{"formula": "BaMn₂O₄", "sg": "P2₁/m", "xc": "r2SCAN+U", "unit cell volume (Z = 2) [Å³]": 195.2, "volume per atom [Å³]": 13.94}
{"formula": "ordered Zr₀.₅Ti₀.₅O₂", "sg": "P2/c", "xc": "MACE-MPA-0 (machine-learned potential)", "unit cell volume [Å³]": 160.6, "number of atoms in the cell": 12, "volume per atom [Å³]": 13.38}
{"formula": "alpha-Mn₃O₄", "xc": "HSE06+D3", "remark": "D3 may have made this false", "unit cell volume [Å³]": 307.4, "number of atoms in the cell": 28}
{"formula": "ZnSnO2", "sg": "P4mm", "xc": "LDA", "unit cell volume (Z = 4) [Å³]": 231.0}
{"formula": "Hf₂GaC", "sg": "R3̄m", "xc": "HSE06", "unit cell volume (hexagonal axes, Z = 3) [Å³]": 195.0}
{"formula": "Mg₇Zr₂S₁₁", "sg": "C2/m", "xc": "r2SCAN+rVV10", "unit cell volume [Å³]": 771.2, "number of atoms in the cell": 40, "volume per atom [Å³]": 19.28}
{"formula": "CsRbZn₂Sb₂", "sg": "P3̄m1", "xc": "PBEsol+D3(BJ)", "unit cell volume [Å³]": 192.2, "number of formula units Z": 1}
{"formula": "FeNiCu₂", "sg": "P4mm", "xc": "HSE06", "unit cell volume (Z = 1) [Å³]": 47.87}
{"formula": "Er2Pt2In", "sg": "P4/mbm", "xc": "PBEsol", "unit cell volume (10 atoms) [Å³]": 212.0}
{"formula": "SbVO₄", "sg": "I4̄m2", "xc": "PBEsol", "remark": "not the ground state", "unit cell volume (Z = 2) [Å³]": 149.1}
{"formula": "Ca₂CdWO₆", "sg": "R3", "xc": "r2SCAN", "unit cell volume (hexagonal axes, 30 atoms) [Å³]": 393.6, "volume per atom [Å³]": 13.12}
{"formula": "Tl₂Sr₁₁Zn₂₃O₃₆", "sg": "P1", "xc": "HSE06", "unit cell volume [Å³]": 909.4, "number of formula units Z": 1}
{"formula": "NaHoTiO₄", "sg": "P4̄2₁m", "xc": "r2SCAN", "unit cell volume (28 atoms) [Å³]": 346.6}
{"formula": "PtNi₅Al₆", "sg": "Cmmm", "xc": "EAM (force field)", "unit cell volume (Z = 2) [Å³]": 321.3, "volume per atom [Å³]": 13.39}
{"formula": "TiV₂SiC₄", "sg": "P3m1", "xc": "r2SCAN", "unit cell volume [Å³]": 92.06, "number of formula units Z": 1}
{"formula": "BaGe₂As₂", "sg": "P4₂mc", "xc": "r2SCAN", "unit cell volume (20 atoms) [Å³]": 537.6, "volume per atom [Å³]": 26.88}
{"formula": "MgHfAs", "sg": "Fmmm", "xc": "PBEsol", "unit cell volume [Å³]": 472.5, "number of formula units Z": 8, "volume per atom [Å³]": 19.69}
{"formula": "Th₂GaH₄", "sg": "I4/mcm", "xc": "r2SCAN+SOC", "unit cell volume [Å³]": 371.3, "number of atoms in the cell": 28}
{"formula": "La₃Ir₄Ge₁₆", "sg": "I4/mmm", "xc": "r2SCAN", "unit cell volume (Z = 2) [Å³]": 921.8}
{"formula": "CuZn₂P₂O₈", "sg": "P1̄", "xc": "r2SCAN", "unit cell volume (Z = 1) [Å³]": 143.7}
{"formula": "RbLi₂F₃", "sg": "Immm", "xc": "HSE06", "unit cell volume [Å³]": 148.8, "number of formula units Z": 2}
{"formula": "ordered Cd₀.₇₅Zn₀.₂₅Te", "sg": "Pmc2₁", "xc": "PET-OMAD-S (machine-learned potential)", "unit cell volume (16 atoms) [Å³]": 521.3}
{"formula": "Pb₄SnSeTe₄", "sg": "Imm2", "xc": "PBE", "unit cell volume [Å³]": 678.9, "number of atoms in the cell": 20}
{"formula": "HgSi4C4", "sg": "P3m1", "xc": "r2SCAN", "unit cell volume (9 atoms) [Å³]": 106.8}
{"formula": "Bi3AsS3Te3", "sg": "Pm", "xc": "rev-vdW-DF2", "unit cell volume (10 atoms) [Å³]": 288.5}
{"formula": "GaO", "sg": "Imm2", "xc": "r2SCAN+rVV10", "unit cell volume [Å³]": 120.5, "number of atoms in the cell": 8}
{"formula": "LiFeSi2O6", "sg": "C2/c", "xc": "r2SCAN+rVV10", "remark": "not the ground state", "unit cell volume (Z = 4) [Å³]": 414.7}
{"formula": "CaNi₂P₂", "sg": "I4/mmm", "xc": "r2SCAN", "unit cell volume (10 atoms) [Å³]": 140.9, "volume per atom [Å³]": 14.09}
{"formula": "orthorhombic SrSnO₃", "sg": "Pnma", "xc": "rigid-ion Morse (force field)", "unit cell volume (Z = 4) [Å³]": 267.2}
{"formula": "PtGe2", "sg": "Pnnm", "xc": "HSE06", "unit cell volume (6 atoms) [Å³]": 105.2, "volume per atom [Å³]": 17.54}
{"formula": "Eu2CuH6", "sg": "I4/mmm", "xc": "r2SCAN", "unit cell volume (Z = 2) [Å³]": 182.7}
{"formula": "AgAuPdSn", "sg": "Pm", "xc": "vdW-DF-cx", "unit cell volume [Å³]": 142.8, "number of formula units Z": 2}